Computed values

G₀W₀@r²SCAN predicts that Ba4 O12 Sn3 Ti1 in P4/mmm, #123 has a complexity factor of the holes by G0W0 of 1.4, an assured complexity factor of the holes by G0W0 of 1.4 and an assured density-of-states mass of the holes by G0W0 of 1.68 mₑ.